[B3LYP] nickel(II) niobate (Pbcn, orthorhombic), lattice parameters and atomic positions from r2SCAN+U: theoretical band gap E_g = 4.24 eV [experiment: band gap 2.2 eV (columbite-type orthorhombic)]
[hybrid DFT (HSE06)] RbZnFe2Br8 (C2/m): theoretical band gap E_g = 0.70 eV
[HSE06+D3(BJ)] ZrNbSe₄ (P2/m, monoclinic), 2D sheet, 1-layer: theoretical band gap E_g = 0.00 eV
[DFT (r2SCAN)] SrLaLiSTe₂ (Cmcm, orthorhombic): theoretical band gap E_g = 1.42 eV
[hybrid DFT (HSE06)] Rb₃KAu₂H₆ (P3̄m1, trigonal): theoretical band gap E_g = 2.84 eV
[HISS] Ga₃SeS₂ (Cm, monoclinic), 2D sheet, 2 layers thick: theoretical band gap E_g = 3.12 eV
[PBEsol+D3] indium(II) sulfide (Pnnm, orthorhombic), uniaxial strain ε = -3% along [100]: theoretical band gap E_g = 1.43 eV [experiment: unstrained InS (orthorhombic, Pnnm): band gap 1.9 eV]
[hybrid DFT (HSE06)] KCuCoCl₅ (C2/c, monoclinic): theoretical band gap E_g = 2.24 eV
[G0W0 with spin-orbit coupling] TiSn2O6 (P42/mnm): theoretical band gap E_g = 3.97 eV
[HSE06+D3(BJ)] Nb2Sn3S10 (C2/m) (remark: doubtful: the cells may differ in a second way, such as a distortion that only some of them made, so their differences needn't come from the stated change): theoretical band gap E_g = 0.47 eV
[hybrid DFT (HSE06)] CaAu₂GeS₄ (I222, orthorhombic): theoretical band gap E_g = 1.71 eV
[PBE0] Ca₄Mg₂As₂BiSb (Cm, monoclinic), uniaxial strain ε = +0.5% along [001]: theoretical band gap E_g = 2.26 eV
[hybrid DFT (HSE06)] PdHf₇O₁₆ (P1, triclinic): theoretical band gap E_g = 3.21 eV
[hybrid DFT (HSE06)] CsCePo₂ (R3̄m, rhombohedral): theoretical band gap E_g = 1.95 eV
[r2SCAN+rVV10] NbRhNi₄ (F4̄3m, cubic): theoretical band gap E_g = 0.00 eV
[hybrid DFT (HSE06)] Sr₂AuAs₂ (C2/m, monoclinic): theoretical band gap E_g = 0.00 eV
[hybrid DFT (HSE06)] Cs2Pt3HfTe6 (R-3m): theoretical band gap E_g = 1.34 eV
[hybrid DFT (HSE06)] HfZrSe₃S (P3m1, trigonal): theoretical band gap E_g = 1.05 eV
[DFT (r2SCAN)] Mg8InGa2 (P-1): theoretical band gap E_g = 0.00 eV
[hybrid DFT (HSE06)] Ru₂OF₅ (P3₁21, trigonal): theoretical band gap E_g = 1.72 eV
[v2-sregTM] NbW₃S₄Se₄ (P6̄m2, hexagonal): theoretical band gap E_g = 0.00 eV
[hybrid DFT (HSE06)] ZnSnSbP (I-42d), random alloy: theoretical band gap E_g = 0.71 eV
[hybrid DFT (HSE06)] K2LiScCl6 (I4/m), (100) surface, 13.8 Å film: theoretical band gap E_g = 4.94 eV
[hybrid DFT (HSE06)] MgZnNi₄O₈ (C2/m, monoclinic): theoretical band gap E_g = 1.91 eV
[hybrid DFT (HSE06)] YAuSi (Pmmm, orthorhombic): theoretical band gap E_g = 0.00 eV
[hybrid DFT (HSE06)] CsPb₂NiCl₈ (P1̄, triclinic): theoretical band gap E_g = 0.06 eV
[hybrid DFT (HSE06)] Ba₂TaO₃N (Cmcm, orthorhombic): theoretical band gap E_g = 1.98 eV
[hybrid DFT (HSE06)] Na₃LaAs₂ (P3̄m1, trigonal): theoretical band gap E_g = 1.44 eV
[DFT (r2SCAN)] BaZrPd₂Sb₂ (P3̄m1, trigonal), +3% (0001) biaxial strain, out-of-plane dimension fixed: theoretical band gap E_g = 0.00 eV
[SOGGA] Pb3SnS4 (Cmmm): theoretical band gap E_g = 0.00 eV
[HISS] Mg₄Cu₄As₃P (I4mm, tetragonal) (remark: doubtful): theoretical band gap E_g = 0.47 eV
[DFT (r2SCAN)] Zr₃TiC₂Sn₂ (P3m1, trigonal), +3.6% [112̄0] uniaxial strain, lateral dimensions fixed: theoretical band gap E_g = 0.00 eV